Crystal	Symmetry	Functional	Result
Cr2Te2ClI	Pmm2	rev-vdW-DF2	cell volume V (6 atoms) 161.4 Å³
K₂NiCoF₆	P4/mmm	r²SCAN+U	cell volume V 131.4 Å³; number of formula units Z 1
Au₂BrI	Amm2	PBE+D3(BJ)	cell volume V (8 atoms) 223.7 Å³
Rh₈Sn₁₃Te₁₂	R3̄	r²SCAN+rVV10	cell volume V (hexagonal axes) 2472 Å³; number of atoms in the cell 99